Computed values

Ge, doped with 10^20.41 cm⁻³ Ga and 10^20 cm⁻³ Sn, grown at 750 °C by HSE (25% exact exchange in Si, 33% in Ge) defect energies in mass action -> log₁₀ of the free-hole density n$_h$ in cm⁻³ 20.41, log₁₀ of the solute saturation concentration in cm⁻³ 20.60
Ta-doped WSe$_2$ (10^19.9 cm⁻³) grown at 500 °C with an anion share of 0.6 by HSE06 defect energies in mass action -> log₁₀ of the free-hole density n$_h$ in cm⁻³ 19.02
Be-doped BP (10^19.05 cm⁻³) grown at 1100 °C with an anion share of 0.4 by VASP (PBEsol with hybrid band edges) -> log₁₀ of the free-hole density n$_h$ in cm⁻³ 18.83, log₁₀ of the charge carried by compensating defects in e per cm³ 14.73, supersaturation in energy terms 0.0172 eV
P-doped CdTe (10^16.5 cm⁻³) grown at 700 °C with an anion share of 0.6 by VASP (PBEsol with hybrid band edges) -> log₁₀ of the free-hole density n$_h$ in cm⁻³ 16.51, log₁₀ of the charge carried by compensating defects in e per cm³ 14.23, supersaturation in energy terms -0.305 eV
GaAs, doped with 10^20.7 cm⁻³ Zn, grown at 1000 °C with anion share 0.68 by our DFT code (r2SCAN) -> log₁₀ of the free-hole density n$_h$ in cm⁻³ 20.70, log₁₀ of the charge carried by compensating defects in e per cm³ 17.6, log₁₀ of the solute saturation concentration in cm⁻³ 20.82
Si:Ga ([Ga] = 10^20.07 cm⁻³) grown at 800 °C by our DFT code (r2SCAN) -> log₁₀ of the free-hole density n$_h$ in cm⁻³ 20.07, acceptor ionization energy E$_A$ 0.0398 eV, supersaturation in energy terms 0.0758 eV
gallium-doped Ge–10% Si alloy grown at 650 °C with a dopant concentration of 10^16.9 cm⁻³ by our DFT code (r2SCAN) -> log₁₀ of the free-hole density n$_h$ in cm⁻³ 17.76, acceptor ionization energy E$_A$ 0.0116 eV, log₁₀ of the solute saturation concentration in cm⁻³ 20.75, supersaturation in energy terms -1.26 eV
CuGaSe2, doped with 10^18.7 cm⁻³ Mg, grown at 800 °C with anion share 1 and copper share 1 by VASP (PBEsol with hybrid band edges) -> log₁₀ of the free-hole density n$_h$ in cm⁻³ 18.26, acceptor ionization energy E$_A$ 0.0408 eV, log₁₀ of the charge carried by compensating defects in e per cm³ 20.28
Cd-doped GaSe (10^18.1 cm⁻³) grown at 900 °C with an anion share of 0.94 by HSE06 defect energies in mass action -> log₁₀ of the free-hole density n$_h$ in cm⁻³ 16.42, log₁₀ of the charge carried by compensating defects in e per cm³ 16.06, supersaturation in energy terms 0.247 eV
GaP, doped with 10^19.3 cm⁻³ Zn, grown at 950 °C with anion share 0.5 and 10^−1 bar of hydrogen, annealed at 550 °C by VASP (PBEsol with hybrid band edges) -> log₁₀ of the free-hole density n$_h$ in cm⁻³ 19.21, acceptor ionization energy E$_A$ 0.0451 eV, log₁₀ of the solute saturation concentration in cm⁻³ 20.03, supersaturation in energy terms -0.154 eV
GaAs doped to 10^18.2 cm⁻³ with zinc, grown at 640 °C in 10^−1 bar of hydrogen with the anion chemical potential a fraction 0.4 of the way from the anion-poor to the anion-rich limit, and subsequently annealed at 475 °C by our DFT code (r2SCAN) -> log₁₀ of the free-hole density n$_h$ in cm⁻³ 18.16, supersaturation in energy terms -0.839 eV
CdTe:P (20% CdSe, [P] = 10^18.5 cm⁻³, growth temperature 1000 °C, anion share 0.3) by HSE (33% exchange) defect energies with mass action -> log₁₀ of the free-hole density n$_h$ in cm⁻³ 17.41, log₁₀ of the charge carried by compensating defects in e per cm³ 17.85, log₁₀ of the solute saturation concentration in cm⁻³ 18.61, supersaturation in energy terms -0.0460 eV
SnS, doped with 10^17.6 cm⁻³ Na, grown at 295 °C with anion share 1 by VASP (PBEsol) -> log₁₀ of the free-hole density n$_h$ in cm⁻³ 18.92, supersaturation in energy terms -0.450 eV
CdTe with 50% ZnTe, doped with 10^18.2 cm⁻³ As, grown at 700 °C with anion share 0.1 by our DFT code (r2SCAN) -> log₁₀ of the free-hole density n$_h$ in cm⁻³ 18.04, acceptor ionization energy E$_A$ 0.0482 eV, log₁₀ of the charge carried by compensating defects in e per cm³ 13.03, supersaturation in energy terms -0.655 eV
Be-doped BAs (10^19.2 cm⁻³) grown at 830 °C with an anion share of 0.8 by VASP (PBEsol with hybrid band edges) -> log₁₀ of the free-hole density n$_h$ in cm⁻³ 19.20, acceptor ionization energy E$_A$ 0.0474 eV, log₁₀ of the solute saturation concentration in cm⁻³ 19.04, supersaturation in energy terms 0.0723 eV
CuGaO$_2$ doped to 10^19.6 cm⁻³ with magnesium, grown at 600 °C in 10^−0.5 bar of hydrogen with anion and copper shares of 1 and 0 respectively, and subsequently annealed at 550 °C by VASP (PBEsol) (remark: hydrogen from H2 or its compound with the anion, whichever gives it the lower chemical potential) -> log₁₀ of the free-hole density n$_h$ in cm⁻³ 19.73, acceptor ionization energy E$_A$ 0.452 eV